DFT results

r2SCAN gives Ir2HfGa (I4/mmm, No. 139) a spectral position of the reflectivity minimum of 540 nm and a reflectance at the dip of 43 %.

r2SCAN predicts that Mg3Ag2Al (Fd-3m, No. 227) has a spectral position of the reflectivity minimum of 460 nm and a reflectance at the dip of 73 %.

r2SCAN gives Sc4RhPt3 (P4/mmm, No. 123) a spectral position of the reflectivity minimum of 420 nm and a reflectance at the dip of 22 %.

r2SCAN predicts that Hf6Si2P (P-62m) has a spectral position of the reflectivity minimum of 410 nm and a reflectance at the dip of 41 %.

r2SCAN gives MgZn4Al (Immm) a spectral position of the reflectivity minimum of 710 nm and a reflectance at the dip of 80 %.

r2SCAN gives Mg3PdIn3Ge2 (P-62m) a spectral position of the reflectivity minimum of 530 nm and a reflectance at the dip of 59 %.

r2SCAN predicts that Cu3GaSe4 (I-42m, No. 121) has a spectral position of the reflectivity minimum of 600 nm and a reflectance at the dip of 3 %.

r2SCAN predicts that Mg3Ga4Al (Pmma, No. 51) has a spectral position of the reflectivity minimum of 510 nm and a reflectance at the dip of 80 %.

r2SCAN predicts that TiN (R3m, No. 160) has a spectral position of the reflectivity minimum of 440 nm and a reflectance at the dip of 32 %.

r2SCAN predicts that Ta2GeC (P63/mmc, No. 194) has a spectral position of the reflectivity minimum of 440 nm and a reflectance at the dip of 47 %.

r2SCAN predicts that CrMnFe2 (F-43m, No. 216) has a spectral position of the reflectivity minimum of 540 nm and a reflectance at the dip of 54 %.

r2SCAN predicts that Ba3Pd4Zn4 (I-43m, No. 217) has a spectral position of the reflectivity minimum of 480 nm and a reflectance at the dip of 43 %.

r2SCAN predicts that Zr2Ta3Rh (P63/mmc, No. 194) has a spectral position of the reflectivity minimum of 410 nm and a reflectance at the dip of 47 %.

r2SCAN predicts that SrAg2SnSi (I4mm, No. 107) has a spectral position of the reflectivity minimum of 660 nm and a reflectance at the dip of 34 %.

r2SCAN predicts that Ca2ZnSn (Fm-3m, No. 225) has a spectral position of the reflectivity minimum of 490 nm and a reflectance at the dip of 46 %.

r2SCAN gives PaAs (Fm-3m) a spectral position of the reflectivity minimum of 600 nm and a reflectance at the dip of 25 %.

r2SCAN+rVV10 predicts that PuTe2 (P4/nmm, No. 129) has a spectral position of the reflectivity minimum of 520 nm and a reflectance at the dip of 28 %.

r2SCAN gives Zr3TaN2 (Cmcm, No. 63) a spectral position of the reflectivity minimum of 620 nm and a reflectance at the dip of 43 %.

r2SCAN+rVV10 predicts that Pt2S3 (R-3m) has a spectral position of the reflectivity minimum of 720 nm and a reflectance at the dip of 46 %.

r2SCAN predicts that ZrV2Mn3 (P4/mmm, No. 123) has a spectral position of the reflectivity minimum of 480 nm and a reflectance at the dip of 48 %.

r2SCAN+rVV10 predicts that CaCuBi2 (P4/nmm) has a spectral position of the reflectivity minimum of 520 nm and a reflectance at the dip of 28 %.

r2SCAN gives YRuIn3 (Pm-3m, No. 221) a spectral position of the reflectivity minimum of 440 nm and a reflectance at the dip of 43 %.

r2SCAN predicts that Sc5Ni2Te (I4/mcm, No. 140) has a spectral position of the reflectivity minimum of 510 nm and a reflectance at the dip of 42 %.

r2SCAN gives ScMoB2 (Amm2, No. 38) a spectral position of the reflectivity minimum of 500 nm and a reflectance at the dip of 44 %.